Calculated properties

YInSSe in R3m was studied in r2SCAN, where its unit cell volume (hexagonal axes, 12 atoms) equals 333.6 Å³.
Ba4Zn3Fe2Si3O16 in #4 was studied in r2SCAN, where its cell volume V (Z = 2) equals 831.0 Å³.
Within HISS+SOC, Hg4Se3Te in #160 is found to have a unit cell volume (hexagonal axes, 24 atoms) of 718.2 Å³.
Within MS-PBEl, KNdO2 in R-3m is found to have a cell volume (hexagonal axes) of 215.6 Å³ and a number of formula units Z of 3.
cubic HgTe in #216 was studied in PET-OMat-S (machine-learned potential), where its unit-cell volume equals 296.6 Å³ and its number of atoms in the cell equals 8.
Within r2SCAN, Gd4O5 in #164 is found to have a cell volume of 1129 Å³, a number of atoms in the cell of 72 and a volume per atom of 15.68 Å³.
GaAsO3 in #160 was studied in HSE06, where its volume of the conventional unit cell (hexagonal axes, 15 atoms) equals 188.3 Å³.
Ca3Mn2O5 in C2/m was studied in r2SCAN+U, where its unit-cell volume equals 251.8 Å³ and its number of atoms in the cell equals 20.
Within HSEsol, L10 NiPt in P4/mmm is found to have a unit cell volume of 26.25 Å³, a number of atoms in the cell of 2 and a volume per atom of 13.13 Å³.
RbB5C in #6 was studied in r2SCAN, where its cell volume equals 218.2 Å³ and its number of atoms in the cell equals 21.
Within r2SCAN+rVV10, LiGa2SbSe2 in #119 is found to have a unit cell volume (12 atoms) of 297.8 Å³.
Within PBEsol, MgSc5Ni3Ag3 in #44 is found to have a cell volume V (24 atoms) of 411.2 Å³.
Ni6CdHg2Pb3 in #187 was studied in PBE, where its unit-cell volume (12 atoms) equals 220.8 Å³.
Within r2SCAN, Zr4NiPtGe2Si2 in #8 is found to have a unit cell volume of 339.1 Å³ and a number of atoms in the cell of 20.
Within r2SCAN+rVV10, K3SrAg in #63 is found to have a unit cell volume of 1113 Å³ and a number of formula units Z of 4.
Within r2SCAN, YBiO2Cl2 in #99 is found to have a cell volume of 106.6 Å³, a number of formula units Z of 1 and a volume per atom of 17.77 Å³.
Within r2SCAN+U, NaMnBrF2 in #11 is found to have a volume of the unit cell (10 atoms) of 178.7 Å³.
MnCoSb4 in P2/m was studied in MACE-MPA-0 (machine-learned potential), where its unit-cell volume (6 atoms) equals 127.5 Å³.
Mg3Zn8AlTe12 in #1 was studied in HSEsol, where its cell volume (Z = 2) equals 1409 Å³.
C8H2O4Br4 in #12 was studied in r2SCAN+rVV10, where its unit cell volume equals 585.0 Å³ and its number of atoms in the cell equals 36.
Within MACE-MPA-0 (machine-learned potential), La2OsFeSi4 in Pm is found to have a unit cell volume of 150.4 Å³ and a number of atoms in the cell of 8.
Heusler Ni2HfAl in #225 was studied in OFR2, where its volume of the unit cell (16 atoms) equals 218.2 Å³.
Within PBE+D3(BJ), CdSnO2 in P4mm is found to have a unit cell volume (4 atoms) of 68.11 Å³.
Within r2SCAN, Pt2GaSi in #11 is found to have a volume of the conventional unit cell of 123.8 Å³ and a number of formula units Z of 2.
Within r2SCAN, LuAlSi in Cmcm is found to have a unit cell volume of 220.1 Å³ and a number of atoms in the cell of 12.
BaGa3In in I4mm was studied in HSE06, where its unit cell volume (Z = 2) equals 247.2 Å³.
Within rSCAN, TiNbN2 in #25 is found to have a conventional cell volume of 41.08 Å³ and a number of atoms in the cell of 4.
Mg2CdWTe6 in #44 was studied in PBEsol, where its volume of the conventional unit cell equals 726.6 Å³, its number of atoms in the cell equals 20 and its volume per atom equals 36.33 Å³.
ScCo2 in Fd-3m was studied in r2SCAN, where its unit-cell volume (Z = 8) equals 328.1 Å³.
Within PBEsol, NbPt in #38 is found to have a volume of the unit cell (12 atoms) of 193.6 Å³.
SrAl in #166 was studied in HSE06, where its cell volume V (hexagonal axes) equals 445.4 Å³, its number of atoms in the cell equals 12 and its volume per atom equals 37.12 Å³.
Within PET-OMat-S (machine-learned potential), CsCl-type LiAg is found to have a unit cell volume (2 atoms) of 32.20 Å³.